Computed values

Within HSE, Y6GeTe5 (space group C2/m) is found to have a calculated band gap of 0.0 eV. KLiZnO2 (space group C2/m) (+1.2% uniaxial strain along [001]) was studied in HSE, where its calculated band gap equals 3.9 eV. Zn2GaAsO6 (space group C2/c) was studied in HSE, where its calculated band gap equals 3.9 eV. Within r²SCAN, ZrTaRu2SbTe (space group P-4m2) is found to have a calculated band gap of 0.5 eV. BaY2ZnO5 (space group Pnma) was studied in r²SCAN0, where its calculated band gap equals 5.8 eV. Within HISS, LaCoSi3 (space group Fmm2) is found to have a calculated band gap of 0.0 eV. HfSe5 (space group Cmcm) was studied in rev-vdW-DF2, where its calculated band gap equals 0.0 eV. Within r²SCAN+rVV10, Ag8Hg16In7MoSe32 (space group P1) is found to have a calculated band gap of 0.0 eV. A 2D sheet of InSbSiTe4 was studied in DFT-LDA (remark: doubtful: the gap is so narrow that the bands may be crossed or inverted), where its calculated band gap equals 0.1 eV. CaCoP4O12 (space group C2/c) was studied in HSE, where its calculated band gap equals 5.0 eV. Tm2Mn2O7 (space group Fd-3m) was studied in HSE (remark: 4f levels left out), where its calculated band gap equals 2.7 eV. La3CuO2S3 (space group Pnma) (structure from r2SCAN relaxation) was studied in CAM-B3LYP, where its calculated band gap equals 4.7 eV.